Simulation summary

| Crystal | Symmetry | Theory | Remark | Total spin moment per formula unit [μB] |
|---|---|---|---|---|
| scheelite-type CaSeO4 | - | optB86b-vdW | - | 0.00 |
| Zr4Ni5Sn4 | R3m | DFT (PBE) | - | 0.00 |
| cubic CoSe2 | - | r2SCAN+D4 | - | 1.00 |
| Ta-Mn-Pt compound TaMnPt6 | P4/mmm | r2SCAN meta-GGA | - | 4.97 |
| Li3TaO4 | I-42m | HSE06 hybrid DFT | - | 0.00 |
| Cr-Al compound CrAl4 | I4/m | HISS | other calculations of this phase find no net moment | 0.69 |
| Ti-Co-Al compound Ti5Co4Al | P4/mmm | r2SCAN+rVV10 | - | 4.67 |
| lithium zirconium chloride (Li2ZrCl6) | P42/mnm | r2SCAN+rVV10 | - | 0.00 |
| Ge1 Se1 | R3m | HSE06+D3 | - | 0.00 |
| nickel vanadium sulfide (NiV2S4) | C2/m | DFT (PBE) | - | 0.00 |
| copper cobalt manganese oxide (CuCoMnO4) | Cmcm | PBE+U | another spin order may be lower | 1.00 |
| strontium lead chloride (Sr3PbCl8) | I4/mmm | r2SCAN meta-GGA | - | 0.00 |
| Co-Pd-Cu-In compound CoPdCuIn | F-43m | DFT (PBE) | another spin order may be lower | 1.02 |
| Ni-Fe compound Ni3Fe | I4/mmm | DFT-LDA | - | 4.33 |
| Bi2CuFeO6 | R3 | r2SCAN+U | - | 3.0 |
| Sb2 Se5 Sn2 | P-3m1 | HSE06 hybrid DFT | - | 0.00 |
| zirconium selenide (Zr2Se) | P4/nmm | r2SCAN+rVV10 | the magnetic order is undecided | 0.38 |
| Sc-Hf-Ir compound ScHfIr6 | P4/mmm | r2SCAN meta-GGA | - | 0.00 |
| Al2 Ge1 N4 Zn1 | I-42m | r2SCANh | - | 0.00 |
| Pb3WO6 | Pc | r2SCAN meta-GGA | - | 0.00 |
| O3 P1 Rb1 | R3m | HSE06 hybrid DFT | - | 0.00 |
| copper manganese chloride (Cu2MnCl5) | Cm | r2SCAN+U+rVV10 | - | 0.00 |
| manganese bismuth telluride (MnBi2Te4) | R-3m | rev-vdW-DF2 | other calculations of this phase find no net moment | 5.00 |
| silver chromium oxide (Ag2Cr4O13) | P1 | r2SCAN+U | - | 0.00 |
| lithium indium telluride (LiInTe2) | P-4m2 | r2SCAN+rVV10 | - | 0.00 |
| rubidium gold selenide (RbAuSe2) | Pmmm | HSEsol | - | 0.00 |
| ruthenium cobalt arsenide (RuCoAs) | Pnma | DFT (PBE) | another spin order may be lower | 0.6 |
| cesium lanthanum mercury telluride (CsLaHgTe3) | Cmcm | r2SCAN+rVV10 | - | 0.00 |
| Sr5Fe2Cr3O14 | P-3m1 | r2SCAN meta-GGA | another spin order may be lower | 4.01 |
| AgIn2SbTe2 | I-4m2 | r2SCANh | - | 0.00 |
| Au3Hg7 | Im-3m | r2SCAN meta-GGA | - | 0.00 |
| MnReCl6 | R-3 | r2SCAN+U | - | 2.0 |